Calculations on monoclinic strontium bismuth ruthenium oxide Sr2BiRuO6 in P2_1/c, no. 14 with DFT (r2SCAN) yield a separation of the two highest valence bands in the VBM spin channel of 0.01 eV.
With r²SCAN+U+rVV10, we obtain for trigonal Co3Si2O5(OH)4 in P31m, no. 157 a separation of the two highest valence bands in the VBM spin channel of 0.00 eV.
Calculations on RbRuF5 in C2/c with DFT (r2SCAN) yield a separation of the two highest valence bands in the VBM spin channel of 0.71 eV.
With r²SCAN+U, we obtain for rhombohedral FrFe(CO3)2 in R-3, no. 148 a separation of the two highest valence bands in the VBM spin channel of 0.04 eV.
With DFT (r2SCAN), we obtain for monoclinic strontium dysprosium ruthenium oxide Sr2DyRuO6 in P2_1/c, no. 14 a separation of the two highest valence bands in the VBM spin channel of 0.14 eV.
Calculations on monoclinic CaCuGe2O6 in P2_1/c, no. 14 with DFT (r2SCAN) yield a separation of the two highest valence bands in the VBM spin channel of 0.00 eV.
Calculations on orthorhombic palladium chromium oxide PdCrO4 in Cmmm, no. 65 with DFT (r2SCAN) yield a separation of the two highest valence bands in the VBM spin channel of 0.62 eV.
Calculations on monoclinic calcium lutetium tungsten oxide Ca2LuWO6 in C2/m, no. 12 with r²SCAN+U yield a separation of the two highest valence bands in the VBM spin channel of 2.07 eV.